Formula & Symmetry & System & Method & Remark & Result \\
\hline
cubic As4 Ge1 Te8 & F$\bar{4}$3m & - & r²SCAN+rVV10 & - & net magnetic moment 0.00 μB per atom \\
cubic Nb1 O6 Sr2 Ta1 & Fm$\bar{3}$m & - & r2SCAN meta-GGA & - & formation energy -3.12 eV per atom \\
C8H7F3O6PbS & P-1 & - & r²SCAN+rVV10 & - & computed band gap 2.63 eV \\
CeNiRuGe2 & P4/nmm & - & r2SCAN meta-GGA & - & nearest neighbours (Ni–Ge) 2.38 Å; nearest neighbours (Ru–Ge) 2.46 Å; nearest neighbours (Ce–Ge) 3.18 Å \\
monoclinic Pb1 S1 Se1 Sn1 & P2$_{1}$/m & - & HSE12s & - & computed smallest direct gap 0.888 eV \\
SrAgZnSi2 & I-4m2 & - & r2SCAN meta-GGA & - & formation energy -0.34 eV per atom \\
monoclinic Au2 Pd6 V1 & C2/m & - & GGA-PBEsol & - & volume 14.8 Å³ per atom \\
low quartz (SiO$_{2}$) & - & C-Zr pair (C$_{\mathrm{O}}$–Zr$_{\mathrm{Si}}$) & HSE06 hybrid DFT & C_O–Zr_Si(-1) has rearranged away from the named sites; C_O–Zr_Si(-2) has rearranged away from the named sites & transition level above valence band (-1/-2) 4.94 eV; transition level below conduction band (-1/-2) 2.84 eV \\